Calculated properties

Measurements on W (Im-3m) find an electron–phonon coupling constant of 0.26 (femtosecond pump-probe reflectivity). We ran PBEsol with spin–orbit coupling on W (Pm-3n, no. 223) and found that its root mean square Fermi speed is 0.45 ×10⁶ m/s, its states of both spins at Fermi level is 0.34 per eV per atom, its electron phonon coupling lambda is 0.27, its transport electron phonon coupling is 0.27, its phonon energy below which half of the transport coupling lies is 17 meV and its phonon energy below which half of the resistivity at 77 K lies is 17 meV.